With DFT-r2SCAN, we obtain for Y4O4Te3 (space group Amm2) an effective mass of electrons of 0.28 m_0.